First-principles data

AtCl₂I (P1̄, No. 2), 1 GPa by HSE06+D3 → longest center-to-vertex distance in the I coordination polyhedron 2.535 Å, dilatation ΔV/V -12.31 %